DFT results

Formula; Symmetry; System; Theory; Result; experiment
monoclinic potassium silver bismuth chloride (KAgBiCl5); C2/c; -; r2SCAN+rVV10; "energy above the convex hull 54 meV/atom; E_coh per atom 2.99 eV per atom; crystal density 3.75 g cm⁻³; energy of formation including the spin-orbit interaction -1.284 eV per atom"; -
trigonal Zr2HfS2Se4; P3m1; -0.75% biaxial strain in the (0001) plane; HSE; "photon energy at which the absorption coefficient reaches 10 μm⁻¹ 2.031 eV; reflectance at 589 nm 39.39 %; refractive index n (λ = 589 nm) 4.260; extinction coefficient at 589 nm 0.668; refractive index n (λ = 193 nm) 2.475; extinction coefficient at 193 nm 1.935"; -
tetragonal PdAg2Zn3 intermetallic; P4/mmm; -; r²SCAN; K_0 118 GPa; -
LaRu4P12; Im-3; -; vdW-DF3-opt2; "C33 303 GPa; C44 104 GPa; C66 104 GPa"; -
trigonal cesium silver calcium chloride (Cs3Ag2CaCl9); P-3m1; -; r2SCAN+rVV10; "unscreened free-carrier plasma energy ħω_p 0.93 eV; smallest eigenvalue of the unscreened plasma frequency tensor 0.60 eV; first (lowest) plasmon energy 1.60 eV; spectral width of the transmission window above the plasmon 0.03 eV; solar absorptance of an opaque sample 74 %; luminous transmittance of a 10 nm thick film 90 %"; -
orthorhombic magnesium indium vanadium nitride (Mg2InVN4); Pmn2_1; conduction-band electrons; r2SCAN+SOC; "Seebeck coefficient S at T = 900 K and doping concentration 1e+18 cm⁻³ -836 uV/K; Seebeck coefficient S at T = 900 K and doping concentration 1e+19 cm⁻³ -637 uV/K; Seebeck coefficient S at T = 900 K and doping concentration 1e+20 cm⁻³ -439 uV/K; Seebeck coefficient S at T = 900 K and doping concentration 1e+21 cm⁻³ -239 uV/K"; -
Ba4O3; P-43m; -; r2SCAN+rVV10; "B/G 3.79; longitudinal wave velocity 3.24 km/s; transverse sound velocity 1.43 km/s; Debye-averaged speed of sound 1.62 km/s; T_Debye 153 K; theoretical minimum κ_L 0.34 W/m-K"; -
triclinic C15H15FN2O3; P-1; -; r2SCAN+rVV10; "zz component of the F electric-field-gradient tensor in its principal axis system 26.9 ×10²¹ V/m²; quadrupole asymmetry parameter for fluorine 0.24"; -
orthorhombic Ti4GeSi7; I2_12_12_1; -; PBEsol+DMFT at 600 K with a fixed double counting, paramagnetic; "E_g (DMFT, paramagnetic) 0.0 eV; DMFT mass enhancement 1.11; DMFT electronic specific heat coefficient per formula unit 13.0 mJ/(mol K²); largest DMFT instantaneous local moment m_inst along the spin quantisation axis 1.64 μ_B; largest long-time local moment (z component, paramagnetic DMFT) 0.10 μ_B"; -
inverse spinel magnesium ferrite; Imma; -; r2SCAN+U; formation enthalpy -2.11 eV per atom; MgFe2O4 (Fd-3m): formation enthalpy -1427.7 kJ/mol (298 K)
monoclinic Er(OH)2Cl; P2_1/m; -; r2SCAN+rVV10; "average Bader volume of Er 12.6 Å^3; average Bader volume of O 12.7 Å^3; average Bader volume of H 2.1 Å^3; average Bader volume of Cl 25.9 Å^3"; -
monoclinic Ag2GeS3; Cc; -; r²SCAN; "B/G 4.01; longitudinal wave velocity 3.93 km/s; transverse sound velocity 1.70 km/s; Debye-averaged speed of sound 1.92 km/s; T_Debye 204 K; theoretical minimum κ_L 0.52 W/m-K"; -